{"formula": "Pt3Pd2Ge2Si3", "sg": "Cmmm", "xc": "GGA-PBEsol", "cell volume V [Å³]": 293.4, "number of formula units Z": 2}
{"formula": "cubic InSc3N4", "sg": "Pm-3m", "xc": "PET-MAD-S 1.6 (machine-learned potential)", "cell volume V (8 atoms) [Å³]": 93.25, "volume per atom [Å³]": 11.66}
{"formula": "tetragonal ZnAg2GeTe4", "sg": "I-4", "xc": "r2SCAN+rVV10", "cell volume V (16 atoms) [Å³]": 479.5}
{"formula": "monoclinic GaAgBa4S6", "sg": "P2_1/c", "xc": "r2SCAN+rVV10", "cell volume V [Å³]": 1297, "number of atoms in the cell": 48}
{"formula": "romarchite (SnO)", "xc": "optB88-vdW", "cell volume V (4 atoms) [Å³]": 76.51}
{"formula": "rhombohedral Ga3B2P3Sb2", "sg": "R3m", "xc": "r²SCAN", "cell volume V (hexagonal axes) [Å³]": 587.4, "number of atoms in the cell": 30}
{"formula": "tetragonal Rb3CsTe2", "sg": "P-4m2", "xc": "PET-OMat-S (machine-learned potential)", "cell volume V [Å³]": 330.8, "number of atoms in the cell": 6}
{"formula": "tetragonal Cu3SbSe4", "sg": "I-42m", "xc": "optB88-vdW", "cell volume V [Å³]": 374.6, "number of formula units Z": 2, "volume per atom [Å³]": 23.41}